Computed values

crystal & space group & system & method & remark & result \\
\hline
L12 Rh3Sc & - & - & DFT (r2SCAN) & - & Tc with μ* = 0.10 1.3 K; Tc with μ* = 0.16 0.26 K \\
GaInSSe & Pmn2_1 & +2% (001) biaxial strain & DFT (r2SCAN) & - & strain energy 2.823 meV/atom; direction-averaged in-plane stress σip (positive for tension) 0.998 GPa \\
Bi2CeK3Te6 & C2/m & - & r2SCAN+rVV10 & - & magnetic moment per atom 0.08 μB/atom \\
AuY2LiO2Te2 & P-4m2 & uniaxial [100] strain of +2.4% & hybrid DFT (HSE06) & - & calculated band gap Eg 1.36 eV \\
Ge–As–S glass (40 at.% Ge, 25 at.% As and 35 at.% S) & - & - & DFT (r2SCAN) & a learned potential made the glass & low-frequency dielectric constant 16.915 \\
Sn2H2Cl4 & P2_1/c & at a pressure of 0.5 GPa & r2SCAN+rVV10 & - & unit-cell parameter a 7.475 Å; lattice constant b 6.092 Å; cell length c 8.630 Å; density 3.368 g/cm³; average nearest-neighbor distance 2.021 Å; shortest H–X distance (X in the first shell) 1.697 Å \\
Ga2Ti & Cmmm & uniaxial [010] strain of -1.2% & DFT-PBEsol & - & V/N 15.1 Å3/atom \\
Sb2(SO4)3 & R-3 & - & DFT (r2SCAN) & - & ab-plane hole mass 6.3 m_e; mh* along c 4.9 m_e \\
Pd4SiGe3 & Pmm2 & - & DFT-PBEsol & - & lowest zone-center optical phonon frequency (negative if imaginary) -58.19 cm-1 \\
SnIn3Ag12 & P4/mmm & - & DFT (r2SCAN) & - & lightness (L*) 92; redness (a*) 0.00; color parameter b* 13; colour coordinate C* (CIELAB) 13 \\
half-Heusler IrTiSb & - & - & DD-RSH-CAM with spin-orbit coupling & - & calculated DD-RSH-CAM Eg(min. direct) − Eg(fundamental) 0.84 eV \\
CaV2O10P2 & Fdd2 & - & r2SCAN+U and HSE06 & - & position of the strongest infrared absorption band 792 cm-1; intensity of the strongest IR band 2430 km/mol; IR intensity summed over all modes 15615 km/mol; maximum polar LO phonon wavenumber 1159 cm-1 \\